Compound & Symmetry & Method & Result \\
\hline
orthorhombic Pt2CuZn & Cmmm & r2SCAN & bulk modulus 207 GPa \\
monoclinic YbGe(PO4)2 & C2/c & r2SCAN & net magnetic moment 0.00 μB/atom \\